First-principles data

When orthorhombic YSn$_{3}$ (Amm2, No. 38) is calculated with DFT-r2SCAN, the colour CIELAB (L*) is 86, the colour CIELAB (a*) is -1, the colour CIELAB (b*) is 1 and the colour CIELAB (C*) is 2.
When tetragonal VSiTe (P4/nmm, No. 129) is calculated with r²SCAN+rVV10, the colour CIELAB (L*) is 72, the colour CIELAB (a*) is 1, the colour CIELAB (b*) is 2 and the colour CIELAB (C*) is 2.
We ran DFT-r2SCAN on rhombohedral Li$_{3}$Pt$_{2}$In$_{3}$ (R3m, No. 160) and found that its colour CIELAB (L*) is 82, its colour CIELAB (a*) is 11, its colour CIELAB (b*) is 28 and its colour CIELAB (C*) is 30.
When trigonal RhGe$_{4}$ (P3$_{1}$21, No. 152) is calculated with DFT-r2SCAN, the colour CIELAB (L*) is 82, the colour CIELAB (a*) is -2, the colour CIELAB (b*) is 0.00 and the colour CIELAB (C*) is 2.
When hexagonal BaCu$_{2}$In (P6$_{3}$/mmc, No. 194) is calculated with DFT-r2SCAN, the colour CIELAB (L*) is 80, the colour CIELAB (a*) is -6, the colour CIELAB (b*) is 21 and the colour CIELAB (C*) is 21.
We ran DFT-r2SCAN on V2Ru3Pd3 (Pmmm) and found that its colour CIELAB (L*) is 88, its colour CIELAB (a*) is 0.00, its colour CIELAB (b*) is -1 and its colour CIELAB (C*) is 1.
We ran r²SCAN+rVV10 on rhombohedral zinc tin diarsenide (R3m, No. 160) and found that its colour CIELAB (L*) is 67, its colour CIELAB (a*) is 1, its colour CIELAB (b*) is 0.00 and its colour CIELAB (C*) is 1.
When orthorhombic Hf$_{2}$ZrIrAu$_{2}$Ga$_{3}$ (Amm2, No. 38) is calculated with DFT-r2SCAN, the colour CIELAB (L*) is 75, the colour CIELAB (a*) is -2, the colour CIELAB (b*) is 2 and the colour CIELAB (C*) is 3.
We ran DFT-r2SCAN on orthorhombic Ca$_{2}$Zn$_{5}$Al (Cmcm, No. 63) and found that its colour CIELAB (L*) is 85, its colour CIELAB (a*) is -1, its colour CIELAB (b*) is 8 and its colour CIELAB (C*) is 9.
When tetragonal Mg$_{6}$CuIn (I4/mmm, No. 139) is calculated with DFT-r2SCAN, the colour CIELAB (L*) is 95, the colour CIELAB (a*) is 0.00, the colour CIELAB (b*) is 1 and the colour CIELAB (C*) is 1.
When monoclinic Ag$_{3}$OF (C2/m, No. 12) is calculated with DFT-r2SCAN, the colour CIELAB (L*) is 58, the colour CIELAB (a*) is 2, the colour CIELAB (b*) is -2 and the colour CIELAB (C*) is 2.
When Mg2Ir3Zn6 (C2/m) is calculated with DFT-r2SCAN, the colour CIELAB (L*) is 73, the colour CIELAB (a*) is 4, the colour CIELAB (b*) is 1 and the colour CIELAB (C*) is 4.
When hexagonal LaRhPt (P-6m2, No. 187) is calculated with DFT-r2SCAN, the colour CIELAB (L*) is 81, the colour CIELAB (a*) is -3, the colour CIELAB (b*) is 3 and the colour CIELAB (C*) is 4.
When Pd5CuGe (C2/c) is calculated with DFT-r2SCAN, the colour CIELAB (L*) is 83, the colour CIELAB (a*) is 0.00, the colour CIELAB (b*) is 4 and the colour CIELAB (C*) is 4.
We ran DFT-r2SCAN on rhombohedral Ba$_{2}$Pd$_{6}$SnP (R-3m, No. 166) and found that its colour CIELAB (L*) is 75, its colour CIELAB (a*) is 0.00, its colour CIELAB (b*) is 1 and its colour CIELAB (C*) is 1.
When monoclinic Sc$_{2}$GeSi (P2$_{1}$/m, No. 11) is calculated with DFT-r2SCAN, the colour CIELAB (L*) is 71, the colour CIELAB (a*) is 0.00, the colour CIELAB (b*) is -4 and the colour CIELAB (C*) is 4.
When orthorhombic Ca$_{3}$Ag$_{2}$In (Cmmm, No. 65) is calculated with DFT-r2SCAN, the colour CIELAB (L*) is 78, the colour CIELAB (a*) is 12, the colour CIELAB (b*) is 10 and the colour CIELAB (C*) is 16.
When hexagonal CeAuIn (P-62m, No. 189) is calculated with DFT-r2SCAN, the colour CIELAB (L*) is 78, the colour CIELAB (a*) is 3, the colour CIELAB (b*) is 6 and the colour CIELAB (C*) is 7.
We ran DFT-r2SCAN on orthorhombic Ca$_{2}$Ag$_{3}$Sn (Fmmm, No. 69) and found that its colour CIELAB (L*) is 81, its colour CIELAB (a*) is 1, its colour CIELAB (b*) is -4 and its colour CIELAB (C*) is 4.
We ran DFT-r2SCAN on CsCl-type PdAl and found that its colour CIELAB (L*) is 78, its colour CIELAB (a*) is 32, its colour CIELAB (b*) is 34 and its colour CIELAB (C*) is 47.
When orthorhombic CsRbAgCl$_{4}$ (Cmcm, No. 63) is calculated with r²SCAN+rVV10, the colour CIELAB (L*) is 27, the colour CIELAB (a*) is 20, the colour CIELAB (b*) is -15 and the colour CIELAB (C*) is 25.
When tetragonal Sc$_{2}$MgPd$_{4}$In (P4/mmm, No. 123) is calculated with DFT-r2SCAN, the colour CIELAB (L*) is 70, the colour CIELAB (a*) is 1, the colour CIELAB (b*) is 7 and the colour CIELAB (C*) is 7.
We ran DFT-r2SCAN on orthorhombic Ca$_{2}$GaN (Cmcm, No. 63) and found that its colour CIELAB (L*) is 68, its colour CIELAB (a*) is 9, its colour CIELAB (b*) is 1 and its colour CIELAB (C*) is 9.
We ran DFT-r2SCAN on tetragonal Ta$_{6}$MoCr (I4/mmm, No. 139) and found that its colour CIELAB (L*) is 76, its colour CIELAB (a*) is 2, its colour CIELAB (b*) is -1 and its colour CIELAB (C*) is 2.
We ran r²SCAN+rVV10 on monoclinic Fr$_{2}$Hg$_{3}$Po$_{2}$ (C2/m, No. 12) and found that its colour CIELAB (L*) is 63, its colour CIELAB (a*) is 2, its colour CIELAB (b*) is 1 and its colour CIELAB (C*) is 2.
We ran DFT-r2SCAN on the rubidium lithium copper fluoride RbLi₄Cu₃F₁₂ (Im-3) and found that its colour CIELAB (L*) is 35, its colour CIELAB (a*) is -3, its colour CIELAB (b*) is 4 and its colour CIELAB (C*) is 5.
We ran DFT-r2SCAN on hexagonal Ca$_{2}$Pd$_{6}$Sb$_{3}$ (P-62m, No. 189) and found that its colour CIELAB (L*) is 79, its colour CIELAB (a*) is -1, its colour CIELAB (b*) is -1 and its colour CIELAB (C*) is 1.
When orthorhombic Sc$_{2}$ZrZn$_{5}$ (Amm2, No. 38) is calculated with DFT-r2SCAN, the colour CIELAB (L*) is 76, the colour CIELAB (a*) is 3, the colour CIELAB (b*) is 3 and the colour CIELAB (C*) is 5.
We ran DFT-r2SCAN on YCu2AgP2 (P-3m1) and found that its colour CIELAB (L*) is 72, its colour CIELAB (a*) is 5, its colour CIELAB (b*) is 4 and its colour CIELAB (C*) is 6.
When cubic BiPd$_{6}$O$_{8}$ (Fm-3m, No. 225) is calculated with DFT-r2SCAN, the colour CIELAB (L*) is 62, the colour CIELAB (a*) is 4, the colour CIELAB (b*) is -5 and the colour CIELAB (C*) is 7.
We ran DFT-r2SCAN on Ba2CuAu3 (Fmmm) and found that its colour CIELAB (L*) is 73, its colour CIELAB (a*) is 2, its colour CIELAB (b*) is 5 and its colour CIELAB (C*) is 6.
When rhombohedral Sc$_{2}$IrZn$_{16}$ (R3m, No. 160) is calculated with DFT-r2SCAN, the colour CIELAB (L*) is 79, the colour CIELAB (a*) is 1, the colour CIELAB (b*) is 1 and the colour CIELAB (C*) is 2.